First-principles data

1. rhombohedral NiLiC2O6 in R-3: PBEsol+SOC (remark: another spin order may be lower) magnetic moment per formula unit 1.00 μB